Q: What does DFT-r2SCAN give for Ir3NiCa2 (R-3m, No. 166)?
A: The electronic density of states N(EF) with SO coupling is 0.71 per eV per atom and the cohesion energy calculated with SO coupling is 5.13 eV per atom.